Calculated properties

## Ti3SeCl7 [P3, trigonal]
r²SCAN+U+rVV10 shifted to the HSE06 gap results
calculated energy difference ΔE (absorption onset minus band gap): 0.07 eV
direct optical absorption onset E_onset at 10 μm⁻¹: 2.54 eV
α at 589 nm (direct transitions only): 0.00 per μm
ideal solar conversion efficiency of a 0.5 micron thick PV cell without phonon-assisted absorption: 11.5 %

## CaSiTeO6 [P-6c2, hexagonal]
mBEEF results
calculated energy gap: 4.13 eV

## amorphous HfO2, C substituting for Hf
HSE06 results
remark: this method missed its lab check; a learned potential made the glass
σ of the vertical level E − EV over sites, q = -1 → 0: 0.87 eV
σ of the vertical level E − EV over sites, q = -2 → -1: 0.56 eV

## WNi5Zn4 [P4/mmm, tetragonal]
r²SCAN results
bulk modulus B0: 188 GPa

## KV10S4 [P4/mmm, tetragonal]
r²SCAN results
mass density: 4.59 g/cc
energy above the convex hull of competing phases: 72 meV per atom
cohesive energy Ec: 4.63 eV/atom
electronic density of states at the Fermi level N(EF): 0.75 per eV per atom

## Sr3Pt7Zn2 [R-3m, rhombohedral]
r²SCAN results
ρλ along the worst axis: 31.9 ×10⁻¹⁶ Ω m²

## KLiSi2O5 [P21, monoclinic]
r²SCAN results
shear elastic modulus: 36 GPa
elastic modulus: 85 GPa

## KPbHF6 [P1, triclinic]
r²SCAN shifted to the HSE06 gap results
direct optical absorption onset E_onset at 1 μm⁻¹: 5.38 eV
calculated energy difference ΔE (absorption onset minus band gap): 0.16 eV
direct optical absorption onset E_onset at 10 μm⁻¹: 5.72 eV
α at 589 nm (direct transitions only): 0.00 per μm
ideal solar conversion efficiency of a 0.5 micron thick PV cell without phonon-assisted absorption: 0.0 %

## tavorite V(PO4)F
r²SCAN+U results
Curie point: 7.7 K
magnetic transition temperature (MFA): 13 K
Weiss temperature θW: 13 K
width of the magnon spectrum: 12 meV
magnon stiffness: 15 meV Å²
exchange stiffness: 0.08 pJ/m

## MnHfBr6 [P-31c, trigonal]
r²SCAN+U+rVV10 shifted to the HSE06 gap results
direct optical absorption onset E_onset at 1 μm⁻¹: 3.89 eV
calculated energy difference ΔE (absorption onset minus band gap): 0.03 eV
direct optical absorption onset E_onset at 10 μm⁻¹: 3.98 eV
α at 589 nm (direct transitions only): 0.00 per μm
ideal solar conversion efficiency of a 0.5 micron thick PV cell without phonon-assisted absorption: 0.1 %

## HfAu2 [I4/mmm]
r²SCAN+D3 results
average volume per atom: 18.1 Å3/atom

## NaCuZr2F11 [P-1, triclinic]
r²SCAN results
elastic constant C45: -10.7 GPa
elastic constant C46: 3.3 GPa
elastic constant C56: -18.2 GPa

## C12H8Ag2N4 [C2/c, monoclinic]
r²SCAN+rVV10 results
elastic constant C11: 62.7 GPa
elastic constant C12: 62.0 GPa
elastic constant C13: 33.7 GPa
elastic constant C22: 130 GPa
elastic constant C23: 28.1 GPa
elastic constant C33: 34.5 GPa

## O3-NaRhO2 [R-3m]
r²SCAN results
static relative permittivity: 9.4

## Zn2Ga12Al5 [C2/m, monoclinic]
r²SCAN results
Bader partial charge averaged over Zn sites: 0.03 e
Bader partial charge averaged over Ga sites: -0.27 e
Bader partial charge averaged over Al sites: 0.64 e

## CuMnFeTe4 [P4122, tetragonal]
r²SCAN results
shear elastic modulus: 18.7 GPa
elastic modulus: 50.4 GPa
Poisson's ratio σ: 0.35
mass density: 6.51 g/cc
modulus of hydrostatic compression: 56.2 GPa
universal elastic anisotropy index: 0.07